Simulation summary

| Crystal | Symmetry | Functional | Result |
|---|---|---|---|
| ordered InP0.4As0.6 | #160 | SevenNet-l3i5 (machine-learned potential) | volume of the conventional unit cell (hexagonal axes, 30 atoms) 850.8 Å³ |
| Ba2TiSnO6 | #225 | DFT-LDA | volume of the conventional unit cell 516.7 Å³; number of atoms in the cell 40; volume per atom 12.92 Å³ |
| galena (lead sulfide) | - | r2SCAN+rVV10 | volume of the conventional unit cell 209.8 Å³; number of formula units Z 4 |
| Ga5N2As3 | #160 | r2SCAN+D3(BJ)-ATM | volume of the conventional unit cell (hexagonal axes, 30 atoms) 532.4 Å³ |